compound	space group	method	M_tot [μB per formula unit]
Cs2KFeF6	Fm-3m	hybrid DFT (HSE06)	5.0